DFT results

Within r2SCAN+rVV10, NiAgCu5 (11-20) (R3m) (5.2 Å thin film) (remark: doubtful: it includes the strain energy of another functional's geometry) is found to have a surface energy of 1.9 J/m².

Within r2SCAN with the gap of HSE06, with independent particles, ScHf2Ir2PtBiSb2 (Imm2) is found to have a k (film, λ = 365 nm) of 2.49 and a Re(ñ) of the film at 365 nm of 4.11.

Within r2SCAN+U, K3FeOs2O9 (P-3m1) is found to have a size of the spin moment per iron atom with spin-orbit interaction included of 3.94 μ_B and a size of the spin moment per osmium atom with spin-orbit interaction included of 0.41 μ_B.

CaLuO(BO3) (Pnma) (at a temperature of 300 K) was studied in r2SCAN meta-GGA, where its frequency below which phonons contribute 50% of κ_L equals 52 cm-1 and its frequency below which phonons contribute 90% of κ_L equals 244 cm-1.